- cubic Sr₂P (Fd3̄m): DFT-PBEsol unit-cell volume (Z = 16) 1931 Å³
- trigonal Cu₄Zn₃Al₂ (P3̄m1): DFT (r2SCAN) conventional cell volume 115.0 Å³, number of formula units Z 1
- InScO3 (R-3c): DFT-PBEsol unit-cell volume (hexagonal axes, 30 atoms) 366.2 Å³, volume per atom 12.21 Å³
- ZrPd2 (I4/mmm): DFT (r2SCAN) unit cell volume 103.0 Å³, number of formula units Z 2
- triclinic InGa₁₄SbO₂₄ (P1): r2SCANh conventional cell volume (Z = 1) 440.4 Å³
- tetragonal ZrCu₄Al₈ (I4/mmm): rVV10 volume of the conventional unit cell (26 atoms) 386.9 Å³
- tetragonal ScTi₄Cu (P4/mmm): rVV10 volume of the conventional unit cell (Z = 1) 105.2 Å³, volume per atom 17.54 Å³
- tetragonal CuSnO₂ (I4mm): PBE+D3(BJ) volume of the unit cell (Z = 2) 125.5 Å³
- BaAg2GaAs (I4mm): r2SCAN+rVV10 unit cell volume 227.4 Å³, number of formula units Z 2
- MgRhAl2 (P42/mnm): DFT-PBE conventional cell volume 288.2 Å³, number of atoms in the cell 16
- tetragonal Ru₃PtNiAl₅ (P4mm): DFT-PBEsol cell volume (10 atoms) 131.0 Å³
- Ga2Al8P4SbAs5 (C2): hybrid DFT (HSE06) unit cell volume 893.1 Å³, number of formula units Z 2, volume per atom 22.33 Å³
- YInAl2As4 (P4/mmm): PET-OMAD-S (machine-learned potential) unit cell volume 169.1 Å³, number of formula units Z 1
- monoclinic BaCuSi₂P₃ (P2₁/m): DFT (r2SCAN) volume of the conventional unit cell (Z = 2) 305.9 Å³, volume per atom 21.85 Å³
- orthorhombic FeOBr (Pca2₁): r2SCAN+U+rVV10 conventional cell volume (Z = 4) 261.1 Å³
- tetragonal MgPd₃In (I4mm): DFT-PBEsol unit-cell volume (10 atoms) 159.5 Å³, volume per atom 15.95 Å³